First-principles data

According to PET-OMAD-S (machine-learned potential), PbGaAlS4 (P4/nbm) has a cell volume V (14 atoms) of 316.6 Å³ and a volume per atom of 22.62 Å³. At the r2SCAN+U level, ZnFeO2 (Cm) shows a cell volume V of 96.96 Å³ and a number of formula units Z of 2. According to r2SCAN+rVV10, Mg2AuGa3 (Pmm2) has a cell volume V (6 atoms) of 108.5 Å³. At the r2SCAN meta-GGA level, cesium hydroxide (Cmc21) shows a cell volume V of 223.6 Å³, a number of atoms in the cell of 12 and a volume per atom of 18.63 Å³. According to PBEsol+D3, RbKGaF5 (Pmmm) has a cell volume V (Z = 1) of 142.5 Å³. According to HSE06 hybrid DFT, NbIr2Co (P4/mmm) has a cell volume V (4 atoms) of 54.86 Å³. At the r2SCAN+rVV10 level, Mg2Ti(CN2)N2 (C2/m) shows a cell volume V of 636.8 Å³ and a number of atoms in the cell of 64. At the r2SCAN meta-GGA level, lanthanum triiodide (P-6) shows a cell volume V (Z = 5) of 1016 Å³ and a volume per atom of 50.81 Å³. At the DFT-LDA level, half-Heusler MgPtSb shows a cell volume V of 241.0 Å³ and a number of atoms in the cell of 12. At the DFT (PBEsol) level, In4AlP5 (R3m) shows a cell volume V (hexagonal axes) of 730.6 Å³ and a number of atoms in the cell of 30. At the r2SCAN+rVV10 level, RbTaMoSe2S2 (Pmm2) shows a cell volume V (Z = 2) of 334.9 Å³. According to PET-OMat-S (machine-learned potential), cubic Rb3Bi has a cell volume V (16 atoms) of 765.3 Å³ and a volume per atom of 47.83 Å³.